Simulation summary

Calculations on MgLaZn2In (space group F222) (ordered, space group F222) with r2SCAN (remark: doubtful: it includes the strain energy of another functional's geometry) yield an energy relative to the ordered I-4m2 structure of 12.90 meV atom⁻¹.